Simulation summary

| formula | symmetry | functional | reflectivity for light of wavelength 450 nm [%] | reflectivity for light of wavelength 550 nm [%] | reflectivity for light of wavelength 633 nm [%] | reflectivity for light of wavelength 650 nm [%] |
|---|---|---|---|---|---|---|
| trigonal Ag7Au3Zn | P3m1 | r²SCAN | 70 | 84 | 87 | 88 |
| MgPd3Zn2 | P4/mmm | r²SCAN | 51 | 57 | 63 | 65 |